DFT results

hexagonal La$_{3}$AgAl$_{3}$Ge$_{2}$ (No. 189); DFT (r2SCAN); unit cell volume (Z = 1): 210.4 Å³; volume per atom: 23.38 Å³